Calculated properties

Crystal & Symmetry & Case & Method & Result \\
\hline
InGa3As4 & P-43m & at 600 K & r2SCAN+rVV10 & frequency below which heat is carried (50%) 46 cm-1; frequency below which heat is carried (90%) 119 cm-1 \\
NbIr3 & Pm-3m & at 600 K & r2SCAN & frequency below which heat is carried (50%) 119 cm-1; frequency below which heat is carried (90%) 164 cm-1 \\
CaMg5Sb4 & P-3m1 & at 300 K & r2SCAN+rVV10 & frequency below which heat is carried (50%) 49 cm-1; frequency below which heat is carried (90%) 106 cm-1 \\
kieserite-type CoSeO4·H2O & - & at 300 K & r2SCAN+U & frequency below which heat is carried (50%) 60 cm-1 \\